[DFT (r2SCAN)] HfO2 (#29), Sr incorporated on the Hf sublattice (SrHf) (remark: the host may rearrange around Sr_Hf(+1)): transition level above valence band (+1/0) = 0.07 eV
[DFT (r2SCAN)] diamond-cubic Ge (#227), P–P complex (PGe–PGe): transition level above valence band (+2/+1) = 0.00 eV, transition level above valence band (+1/0) = 0.21 eV